Calculated properties

r2SCAN gives Y2Ag2Se3S [Cm] a powder d_eff of 7.37 pm/V, a maximum second-order NLO coefficient d for co-polarized fundamental and SH waves of 13.9 pm/V and a Miller δ of 0.025 pm/V.

r2SCAN gives the (101) surface plane of tetragonal YHf4Co5 [P4/mmm] (9.2 Å thick film) an average nearest-neighbour interatomic distance of 2.625 Å, a film thickness measured between the outermost atomic centers of 8.616 Å and a shortest nearest-neighbor distance of 2.482 Å.